Calculated properties

crystal  symmetry  method  result
TiRu4Si3  Pmmm  r²SCAN  unit-cell volume (Z = 1) 102.8 Å³
BaBiTa2N5  Amm2  r²SCAN  unit-cell volume 263.0 Å³; number of formula units Z 2
SnPb4SeTe4  I4/mmm  GGA-PBEsol  unit-cell volume 642.5 Å³; number of atoms in the cell 20
In2AgSb  Amm2  GGA-PBEsol  unit-cell volume (8 atoms) 223.2 Å³; volume per atom 27.90 Å³
LiMgSiS  R-3m  r²SCAN  unit-cell volume (hexagonal axes, Z = 6) 471.4 Å³
YbMg2Sb2  P-3m1  GGA-PBE  unit-cell volume 141.5 Å³; number of atoms in the cell 5; volume per atom 28.30 Å³
thallium(I) chloride (TlCl)  I41/amd  r2SCAN+rVV10  unit-cell volume (Z = 8) 475.5 Å³; volume per atom 29.72 Å³
ordered In0.75Ga0.25P  P-43m  MACE-MPA-0 (machine-learned potential)  unit-cell volume (8 atoms) 201.6 Å³; volume per atom 25.20 Å³
lead selenite (PbSeO3)  Pnma  GGA-PBE  unit-cell volume (20 atoms) 345.2 Å³
Sc4SnC2Se  P-6m2  r²SCAN  unit-cell volume 139.1 Å³; number of atoms in the cell 8
Y4SeS5  Cm  PET-OMat-S (machine-learned potential)  unit-cell volume 529.8 Å³; number of atoms in the cell 20
LaAuZn  Pnma  r²SCAN  unit-cell volume (12 atoms) 273.6 Å³; volume per atom 22.80 Å³